tetragonal Cd₂GeSiP₄ in I4̄, vanadium at an interstitial site | r²SCAN, against HSE06's band edges | donor transition level below the conduction band minimum: 0.79 eV | acceptor level above the VBM: 1.76 eV | ionisation energy of the defect's deepest level with respect to the closer band edge: 0.81 eV
InAsS3 in Cmc21, interstitial S | r²SCAN+rVV10, against HSE06's band edges | donor transition level below the conduction band minimum: 1.12 eV | acceptor level above the VBM: 1.22 eV | ionisation energy of the defect's deepest level with respect to the closer band edge: 0.38 eV
orthorhombic Sn₃Ti₇O₂₀ in Cmmm, Sb atom occupying a Sn lattice site (Sb_Sn) | r²SCAN, against HSE06's band edges | donor transition level below the conduction band minimum: 0.27 eV | acceptor level above the VBM: 3.03 eV | ionisation energy of the defect's deepest level with respect to the closer band edge: 0.27 eV
high-temperature BaGeO₃, Mg at an interstitial site (Mgᵢ) | r²SCAN, against HSE06's band edges | donor transition level below the conduction band minimum: 1.17 eV | ionisation energy of the defect's deepest level with respect to the closer band edge: 1.17 eV
AgCdBeBS4 in I-4, Pd on Ag's site | r²SCAN+rVV10, against HSE06's band edges | donor transition level below the conduction band minimum: 2.59 eV | acceptor level above the VBM: 1.95 eV | ionisation energy of the defect's deepest level with respect to the closer band edge: 1.26 eV | peak position of the acceptor luminescence band: 1.53 eV | classical capture barrier height in the configuration coordinate diagram: 1.36 eV
Mg2TlSn2As5 in C2, Ge on Tl's site | a hydrogen-like model (on r²SCAN's band mass) (remark: a hydrogen-like estimate) | donor transition level below the conduction band minimum: 0.01 eV | ionisation energy of the defect's deepest level with respect to the closer band edge: 0.01 eV
hexagonal Ta₇InO₁₉ in P6̄c2, Cu at an interstitial site (Cuᵢ) | r²SCAN, against HSE06's band edges | donor transition level below the conduction band minimum: 0.78 eV | ionisation energy of the defect's deepest level with respect to the closer band edge: 1.18 eV | acceptor level above the VBM: 3.34 eV
cubic AlIn₇Sb₈ in F4̄3m, Li at an interstitial site (Liᵢ) | a hydrogen-like model (on r²SCAN+rVV10's band mass) (remark: a hydrogen-like estimate) | donor transition level below the conduction band minimum: 0.00 eV | ionisation energy of the defect's deepest level with respect to the closer band edge: 0.00 eV
pseudowollastonite-type SrGeO₃ in C2/c, Cu at an interstitial site (Cuᵢ) | r²SCAN, against HSE06's band edges | donor transition level below the conduction band minimum: 0.88 eV | ionisation energy of the defect's deepest level with respect to the closer band edge: 1.73 eV | acceptor level above the VBM: 4.40 eV